Q: What does DFT (r2SCAN) give for ScGa2Al3 (C2/c)?
A: The PDOS(EF) of scandium 3d orbitals per eV per atom of Sc is 0.63, the PDOS(EF) of gallium 4s orbitals per eV per atom of Ga is 0.067, the PDOS(EF) of gallium 4p orbitals per eV per atom of Ga is 0.27 and the PDOS(EF) of aluminum 3p orbitals per eV per atom of Al is 0.21.

Task: estimate the DFT (r2SCAN) result for Rh4PtB2 (Ima2).
Answer: PDOS(EF) of rhodium 4d orbitals per eV per atom of Rh 1.43, PDOS(EF) of platinum 5d orbitals per eV per atom of Pt 0.78 and PDOS(EF) of boron 2p orbitals per eV per atom of B 0.081

Task: estimate the DFT (r2SCAN) result for PtV₂Ta (P4₂/mmc, #131).
Answer: PDOS(EF) of tantalum 5d orbitals per eV per atom of Ta 0.48, PDOS(EF) of vanadium 3d orbitals per eV per atom of V 1.11 and PDOS(EF) of platinum 5d orbitals per eV per atom of Pt 0.34

Task: estimate the DFT (r2SCAN) result for MnCuRbS₃ (P2₁/m, #11).
Answer: PDOS(EF) of copper 3d orbitals per eV per atom of Cu 0.20, PDOS(EF) of manganese 3d orbitals per eV per atom of Mn 0.47 and PDOS(EF) of sulfur 3p orbitals per eV per atom of S 0.35

Q: What does DFT (r2SCAN) give for PtCo₂Sc₄ (R3̄m, #166)?
A: The PDOS(EF) of scandium 3d orbitals per eV per atom of Sc is 0.51, the PDOS(EF) of cobalt 3d orbitals per eV per atom of Co is 0.29 and the PDOS(EF) of platinum 5d orbitals per eV per atom of Pt is 0.058.

Q: What does DFT (r2SCAN) give for Rh₂CoScB (P4/mmm, #123)?
A: The PDOS(EF) of scandium 3d orbitals per eV per atom of Sc is 0.036, the PDOS(EF) of cobalt 3d orbitals per eV per atom of Co is 0.58, the PDOS(EF) of rhodium 4d orbitals per eV per atom of Rh is 0.34 and the PDOS(EF) of boron 2p orbitals per eV per atom of B is 0.034.

Task: estimate the r²SCAN+rVV10 result for Bi₆ThCe₂Ba₃ (C2/m, #12).
Answer: PDOS(EF) of barium 5d orbitals per eV per atom of Ba 0.099, PDOS(EF) of cerium 5d orbitals per eV per atom of Ce 0.036, PDOS(EF) of cerium 4f orbitals per eV per atom of Ce 0.90, PDOS(EF) of thorium 6d orbitals per eV per atom of Th 0.036, PDOS(EF) of thorium 5f orbitals per eV per atom of Th 0.099 and PDOS(EF) of bismuth 6s orbitals per eV per atom of Bi 0.003

Task: estimate the DFT (r2SCAN) result for Mo2Co6P3 (Pmmn).
Answer: PDOS(EF) of molybdenum 4d orbitals per eV per atom of Mo 0.86, PDOS(EF) of cobalt 3d orbitals per eV per atom of Co 0.89 and PDOS(EF) of phosphorus 3p orbitals per eV per atom of P 0.088

Task: estimate the DFT (r2SCAN) result for GaZn₃Mg (P2₁/m, #11).
Answer: PDOS(EF) of zinc 3d orbitals per eV per atom of Zn 0.006, PDOS(EF) of gallium 4s orbitals per eV per atom of Ga 0.052 and PDOS(EF) of gallium 4p orbitals per eV per atom of Ga 0.24

Task: estimate the DFT (r2SCAN) result for B19′ CuZr.
Answer: PDOS(EF) of zirconium 4d orbitals per eV per atom of Zr 1.27 and PDOS(EF) of copper 3d orbitals per eV per atom of Cu 0.16

Q: What does DFT (r2SCAN) give for BeFe₂P (Fm3̄m, #225)?
A: The PDOS(EF) of iron 3d orbitals per eV per atom of Fe is 1.13 and the PDOS(EF) of phosphorus 3p orbitals per eV per atom of P is 0.057.

Task: estimate the DFT (r2SCAN) result for MoSc₂C₂ (C2/c, #15).
Answer: PDOS(EF) of scandium 3d orbitals per eV per atom of Sc 0.61, PDOS(EF) of molybdenum 4d orbitals per eV per atom of Mo 0.69 and PDOS(EF) of carbon 2p orbitals per eV per atom of C 0.14

Q: What does DFT (r2SCAN) give for CuRh₉Ti₂ (P4/mmm, #123)?
A: The PDOS(EF) of titanium 3d orbitals per eV per atom of Ti is 0.51, the PDOS(EF) of rhodium 4d orbitals per eV per atom of Rh is 0.78 and the PDOS(EF) of copper 3d orbitals per eV per atom of Cu is 0.25.

Q: What does DFT (r2SCAN) give for Ba₅Si₄ (C2/m, #12)?
A: The PDOS(EF) of barium 5d orbitals per eV per atom of Ba is 0.29 and the PDOS(EF) of silicon 3p orbitals per eV per atom of Si is 0.097.

Task: estimate the DFT (r2SCAN) result for V4Rh5Cu (P4/mmm).
Answer: PDOS(EF) of vanadium 3d orbitals per eV per atom of V 1.20, PDOS(EF) of rhodium 4d orbitals per eV per atom of Rh 0.44 and PDOS(EF) of copper 3d orbitals per eV per atom of Cu 0.27

Q: What does DFT (r2SCAN) give for In₈PdY₂ (P4/mmm, #123)?
A: The PDOS(EF) of yttrium 4d orbitals per eV per atom of Y is 0.49, the PDOS(EF) of palladium 4d orbitals per eV per atom of Pd is 0.19, the PDOS(EF) of indium 5s orbitals per eV per atom of In is 0.10 and the PDOS(EF) of indium 5p orbitals per eV per atom of In is 0.25.